First-principles data

1. CdZn7S7Se [P3m1]: LDA conduction-band effective mass 0.14 m₀
2. Cd₂GeSiN₄ [I4̄]: r²SCAN conduction-band effective mass 0.22 m₀
3. zirconium niobium oxide (ZrNb₃O₆) [R3̄]: r²SCAN conduction-band effective mass 4.30 m₀
4. chalcopyrite copper gallium telluride [I4̄2d], +1.5% strain applied along the [100] axis: HSE06 conduction-band effective mass 0.10 m₀
5. B₄C (boron carbide) [Cm]: r²SCAN conduction-band effective mass 0.68 m₀
6. thallium silver copper fluoride (TlAg₂CuF₈) [I4̄]: r²SCAN conduction-band effective mass 46.00 m₀
7. strontium calcium tin telluride (SrCaSn₂Te₄) [P2/m]: r²SCAN+rVV10 conduction-band effective mass 0.30 m₀
8. GaAl₃As₂PSb [Cm]: r²SCAN+D3(BJ) conduction-band effective mass 0.19 m₀
9. HgGa₄Sb₄Te [R3m]: r²SCAN+rVV10 conduction-band effective mass 0.03 m₀
10. cubic double perovskite barium zinc tungstate: r²SCAN conduction-band effective mass 1.52 m₀
11. Li3LaSb2 [P-3m1]: r²SCAN conduction-band effective mass 0.34 m₀
12. francium thallium rhodium fluoride (Fr₂TlRhF₆) [Fm3̄m]: r²SCAN conduction-band effective mass 1.40 m₀
13. thallium lanthanum iodide (TlLaI) [P3̄m1]: r²SCAN+rVV10 conduction-band effective mass 0.86 m₀
14. Gd₃CI₃ [P2₁/m]: r²SCAN+rVV10 conduction-band effective mass 0.47 m₀
15. cobalt manganese fluoride (CoMnF₆) [R3̄]: r²SCAN conduction-band effective mass 4.72 m₀
16. C₁₁H₁₇FN₈O₃ [P1̄]: r²SCAN+rVV10 conduction-band effective mass 12.00 m₀
17. NiSnCl₆ (nickel hexachlorostannate) [R3̄]: r²SCAN conduction-band effective mass 3.08 m₀
18. rubidium thallium manganese bromide (RbTlMnBr₄) [P2₁/m]: r²SCAN+U+rVV10 conduction-band effective mass 0.96 m₀
19. Ca2ScCrO6 [P21/c]: r²SCAN+U conduction-band effective mass 1.10 m₀
20. cubic double perovskite strontium aluminum niobate, (111) in-plane biaxial strain of +1.5%: BEEF-vdW (remark: doubtful: the result may have an error that comes from the set-up or the analysis) conduction-band effective mass 0.98 m₀
21. C16H14CuIN2S3 [P-1]: r²SCAN+rVV10 conduction-band effective mass 4.80 m₀
22. terbium bismuth chloride (TbBiCl₆) [C2]: r²SCAN+rVV10 conduction-band effective mass 6.90 m₀
23. C₁₆H₄Br₄N₄ [P1̄], (100) plane strained biaxially by +3.6%, remaining dimensions unchanged: HSEsol conduction-band effective mass 3.44 m₀
24. Cs₂H₂SSe [P1̄], external pressure of 1.5 GPa: MGGAC conduction-band effective mass 0.51 m₀
25. Zn₃SnS₂F₆ [P3̄m1]: r²SCAN conduction-band effective mass 0.50 m₀
26. Ac₂SH₄ [R3̄m]: r²SCAN (remark: doubtful) conduction-band effective mass 0.70 m₀
27. RbTl2IF2 [P21/m]: r²SCAN+rVV10 conduction-band effective mass 0.81 m₀
28. thallium silver zinc fluoride (Tl₂AgZnF₆) [I4/mmm]: r²SCAN conduction-band effective mass 2.40 m₀
29. Be2Si2P3As [C2]: GLLB-SC conduction-band effective mass 0.34 m₀
30. cesium tantalum sulfide (Cs₃Ta₂S₁₁) [P2₁/c]: r²SCAN+rVV10 conduction-band effective mass 7.40 m₀
31. thallium yttrium neptunium selenide (Tl₄Y₃NpSe₈) [R3̄m]: r²SCAN+rVV10 conduction-band effective mass 0.85 m₀
32. La2Hf2O7 [C2/m]: vdW-DF3-opt2 conduction-band effective mass 0.52 m₀